Simulation summary

Compound & Space group & System & Method & Remark & Result \\
\hline
F8Ge2Zr & C2/m & electrons in the conduction band & r2SCAN+SOC & - & Seebeck coefficient at 300 K (doping 1e+18 per cm³) -712 μV/K; Seebeck coefficient at 300 K (doping 1e+19 per cm³) -513 μV/K; Seebeck coefficient at 300 K (doping 1e+20 per cm³) -315 μV/K; Seebeck coefficient at 300 K (doping 1e+21 per cm³) -121 μV/K \\
AsP4Y & P21/m & (100) surface plane, Y termination above As, from the bulk band edges & HSE06 & - & surface ionization energy 5.32 eV \\
potassium sodium tantalum oxide KNa2TaO4 & I-42m & - & r2SCAN & - & electron density of states mass 0.60 m_e; effective density of conduction states at 300 K 1.2e+19 per cm³; distance to the next conduction band 2.15 eV; hole mass 7.2 m_e; hole density of states mass 16 m_e; effective density of valence states at 300 K 1.7e+21 per cm³ \\
La2Mn2O3Te2 & Immm & - & HSE06 & - & lowest optical phonon at the zone centre (negative if imaginary) 61.40 cm⁻¹ \\
As3GeMn4 & Pmm2 & - & r2SCAN & - & mean Bader charge (Mn) 0.81 e; mean Bader charge (Ge) -0.61 e; mean Bader charge (As) -0.88 e \\
cesium niobate & P4mm & - & OFR2 & - & energy of formation -2.57 eV/atom \\
mercury zinc sulfide Hg2ZnS3 & P3m1 & - & r2SCAN & - & electron mass (in the ab plane) 0.070 m_e; electron mass (along c) 0.087 m_e \\
lanthanum rhodium silicide La2Rh2Si & C2/c & - & r2SCAN & - & reflectance (450 nm) 50 %; reflectance (550 nm) 50 %; reflectance (633 nm) 53 %; reflectance (650 nm) 54 % \\
barium titanium selenide & P63/mmc & - & LDA & doubtful & density of states within about 0.2 eV of the Fermi level 0.361 states/eV per atom \\
LaPSeY & R3m & - & r2SCAN & - & phonon-limited resistivity at 300 K 20.3 μΩ cm \\
lithium tantalum oxide Li7TaO6 & R3 & +1% (10-10) biaxial strain, out-of-plane dimension fixed & G0W0+BSE & - & binding energy of the lowest direct exciton 1.918 eV; energy of the lowest bright exciton 5.577 eV; refractive index at 589 nm with excitons 1.876 \\
Rb2CrCl5·H2O & Pnma & - & r2SCAN+U & - & nearest neighbours (O–H) 0.98 Å; nearest neighbours (Cr–O) 2.03 Å; nearest neighbours (H–Cl) 2.20 Å; nearest neighbours (Cr–Cl) 2.34 Å; nearest neighbours (Rb–Cl) 3.29 Å \\
Ca2Rh4AgSb3 & P-4m2 & - & r2SCAN & - & interband ε2 (3 eV) 9.1; interband ε2 (5 eV) 5.7 \\
BK2NaP2 & C2/m & at T = 300 K & r2SCAN+rVV10 & - & lattice thermal conductivity 1.0 W/(m K); isotopically pure lattice thermal conductivity 1.0 W/(m K); lattice thermal conductivity in 100 nm grains 0.91 W/(m K); lattice thermal diffusivity 0.76 mm²/s; isochoric heat capacity 1.37 MJ/(m³ K) \\
lithium thallium iridium oxide Li6TlIrO6 & R-3m & - & r2SCAN & - & elastic constant (C11) 167 GPa; elastic constant (C12) 76.7 GPa; elastic constant (C13) 58.1 GPa; elastic constant (C33) 211 GPa; elastic constant (C44) 58.4 GPa; elastic constant (C14) 9.6 GPa \\
magnesium tin carbide MgSn3C & Pm-3m & - & HSE06 & doubtful: it includes the strain energy of another functional's geometry & energy of formation 0.89 eV/atom \\